First-principles data

monoclinic GaSc₅N₆ [P2/m]
functional: DFT-PBEsol
unit cell volume: 130.6 Å³
number of atoms in the cell: 12
volume per atom: 10.89 Å³

monoclinic VTaO₅ [Pm]
functional: DFT-PBE
unit cell volume: 90.41 Å³
number of formula units Z: 1

LiCl [Pm-3m]
functional: WC
unit cell volume (Z = 1): 33.62 Å³

monoclinic NpErBa₂S₆ [P2₁/c]
functional: r2SCAN+rVV10
unit cell volume: 536.2 Å³
number of atoms in the cell: 20
volume per atom: 26.81 Å³

hexagonal HgCaAs [P6₃/mmc]
functional: DFT-PBE
cell volume (Z = 2): 146.2 Å³
volume per atom: 24.37 Å³

monoclinic ScSrF₅ [C2/c]
functional: DFT-r2SCAN
cell volume (Z = 4): 343.0 Å³
volume per atom: 12.25 Å³

Ag6GaSb [P4/mmm]
functional: DFT-r2SCAN
unit cell volume: 145.2 Å³
number of atoms in the cell: 8
volume per atom: 18.15 Å³

trigonal PbSi₂C₃ [P3m1]
functional: PW91
unit cell volume (6 atoms): 79.47 Å³
volume per atom: 13.24 Å³

monoclinic AgLiF₄ [C2/m]
functional: DFT-r2SCAN
cell volume (12 atoms): 146.8 Å³

monoclinic InLiMg₂Se₄ [Cm]
functional: DFT-PBEsol
unit cell volume: 415.5 Å³
number of atoms in the cell: 16

beta-TaNO [P2₁/c]
functional: PET-MAD-S 1.6 (machine-learned potential)
unit cell volume: 128.3 Å³
number of formula units Z: 4

monoclinic SnPb₄Se₃S₂ [Cm]
functional: PET-OMAD-S (machine-learned potential)
cell volume (Z = 2): 538.3 Å³